DFT results

| formula | symmetry | system | method | remark | result |
|---|---|---|---|---|---|
| BaZn2As2 | P-3m1 | 300 K | r2SCAN | - | size of cubic forces relative to harmonic forces in per cent for classical thermal motion 23; four-phonon scattering as a percentage of all scattering of heat-carrying phonons 7; percentage of lattice thermal conductivity from wave-like tunnelling 3 |
| K2S2 | P-62m | - | r2SCAN+rVV10 | - | bulk modulus 22 GPa |
| antiperovskite Fe3PdN(100) surface | - | FePd termination above Fe2N and, on the other side, Fe2N termination above FePd | r2SCAN | - | mean E_surf 1.79 J m⁻²; isotropic part of the mean tensile surface stress 2.1 N/m |
| ZrOs deposited on AlN(0001) | - | - | r2SCAN with HSE06 band edges | this method failed its lab check | n-type Schottky barrier height 2.40 eV; p-type Schottky barrier height 3.20 eV |
| PdIn2GeTe5 | P2_1 | - | r2SCAN+rVV10 | - | crystallographic density Dx 6.25 g/cc; energy above the lowest-energy combination of other phases 54 meV per atom; atomization energy per atom 3.23 eV/atom; DOS at the Fermi level 0.09 per eV per atom |
| Nb2RhSe6 | C2/m | - | r2SCAN+rVV10 | - | imaginary part of the interband dielectric function at 0.5 eV 17; imaginary part of the interband dielectric function at 0.75 eV 10; imaginary part of the interband dielectric function at 1 eV 7.3; imaginary part of the interband dielectric function at 1.25 eV 6.7; imaginary part of the interband dielectric function at 1.5 eV 7.8; imaginary part of the interband dielectric function at 2 eV 11 |
| crystalline Nb3YC4 electrode on a-HfSiO4 | - | - | r2SCAN with HSE06 band edges | a learned potential made the glass; doubtful | p-type Schottky barrier height 4.464 eV |
| Ti2ZnGe3 | Amm2 | - | r2SCAN | - | absorption cross section per particle volume (C_abs/V) for a small sphere immersed in water, 400 to 700 nm 10 μm²/μm³; absorption cross section per particle volume (C_abs/V) for a small sphere immersed in water, 700 to 1350 nm 4.8 μm²/μm³ |
| Li4Ca2MgSi2N6 | C2/m | - | r2SCAN | - | bulk modulus 109 GPa |
| Ca2AgRuO6 | R3 | - | HSE06 | - | clamped-ion dielectric permittivity ε(∞) 17.2; real part of the refractive index 4.15; linear birefringence 0.201; normal-incidence reflectance below the band gap 0.374; electronic part of the polarisability (αel) 25.2 Å³ per formula unit |
| ScV6Sn6 | P6/mmm | - | r2SCAN | - | total magnetic moment per atom 0.00 μB per atom |
| Ti3Pd12Zn | P4/mmm | - | r2SCAN | - | g(EF) 0.44 per eV per atom |